{"formula": "BiInTe2", "sg": "R-3m", "xc": "r2SCAN+rVV10", "unit cell volume (hexagonal axes, 12 atoms) [Å³]": 393.6}
{"formula": "TiVPd2Si4", "sg": "P4/mmm", "xc": "DFT (r2SCAN)", "unit cell volume [Å³]": 108.9, "number of formula units Z": 1}
{"formula": "MgScCu2", "sg": "P63/mmc", "xc": "DFT-LDA", "cell volume [Å³]": 124.5, "number of atoms in the cell": 8}
{"formula": "polar orthorhombic zirconia", "xc": "PET-OMAD-S (machine-learned potential)", "cell volume V (Z = 4) [Å³]": 134.5}
{"formula": "TbPtIn", "sg": "P-62m", "xc": "DFT (r2SCAN)", "unit cell volume (9 atoms) [Å³]": 195.3, "volume per atom [Å³]": 21.70}
{"formula": "ordered In0.5Ga0.5P0.5Sb0.5", "sg": "Pm", "xc": "SevenNet-0 (machine-learned potential)", "unit cell volume [Å³]": 224.9, "number of atoms in the cell": 8}
{"formula": "CeRh2In", "sg": "Fm-3m", "xc": "DFT (PBE)", "unit cell volume (Z = 4) [Å³]": 307.7}
{"formula": "Mg4OF6", "sg": "P42/nmc", "xc": "DFT (r2SCAN)", "unit-cell volume [Å³]": 225.7, "number of atoms in the cell": 22, "volume per atom [Å³]": 10.26}
{"formula": "Ag2ZnSiSe2Te2", "sg": "Fmm2", "xc": "hybrid DFT (HSE06)", "unit-cell volume [Å³]": 872.0, "number of atoms in the cell": 32}
{"formula": "ZnMnTi2O6", "sg": "R3", "xc": "r2SCAN+U", "unit-cell volume (hexagonal axes, 30 atoms) [Å³]": 318.9}
{"formula": "barium metasilicate (BaSiO3)", "sg": "P21/c", "xc": "DFT (r2SCAN)", "volume of the conventional unit cell [Å³]": 617.6, "number of atoms in the cell": 40}
{"formula": "CsRbScInO4", "sg": "P2/m", "xc": "DFT (PBEsol)", "cell volume V (Z = 1) [Å³]": 124.8}
{"formula": "silicon monoselenide (SiSe)", "sg": "F-43m", "xc": "DFT-LDA", "conventional cell volume (Z = 4) [Å³]": 212.5}
{"formula": "β-barium hexafluorozirconate", "xc": "hybrid DFT (HSE06)", "cell volume V [Å³]": 484.7, "number of formula units Z": 4}
{"formula": "LaFe2Ge2", "sg": "I4/mmm", "xc": "r2SCAN+rVV10", "conventional cell volume [Å³]": 181.0, "number of formula units Z": 2}
{"formula": "CaCdLaAg", "sg": "P4mm", "xc": "hybrid DFT (HSE06)", "unit cell volume (Z = 1) [Å³]": 114.6}
{"formula": "Cd2Ge3O8", "sg": "C2/m", "xc": "DFT (r2SCAN)", "conventional cell volume (Z = 2) [Å³]": 297.8}
{"formula": "TiNbSi4", "sg": "Amm2", "xc": "DFT (PBE)", "unit cell volume (12 atoms) [Å³]": 176.1}
{"formula": "AgMoPO4F2", "sg": "P-1", "xc": "r2SCAN+rVV10", "volume of the conventional unit cell (Z = 8) [Å³]": 944.6}
{"formula": "ordered GaP0.6As0.4", "sg": "I-4m2", "xc": "DFT (PBEsol)", "unit cell volume (20 atoms) [Å³]": 421.8}
{"formula": "Ta3Cu", "sg": "P4/mmm", "xc": "PET-OMat-S (machine-learned potential)", "unit cell volume [Å³]": 66.80, "number of atoms in the cell": 4}
{"formula": "Li2NiO3", "sg": "C2/c", "xc": "r2SCAN+U", "volume of the conventional unit cell [Å³]": 187.4, "number of atoms in the cell": 24}
{"formula": "WNi2", "sg": "P6/mmm", "xc": "DFT (PBEsol)", "unit cell volume (Z = 1) [Å³]": 35.91}
{"formula": "La4Sb3", "sg": "I-43d", "xc": "DFT (r2SCAN)", "unit cell volume [Å³]": 919.2, "number of formula units Z": 4}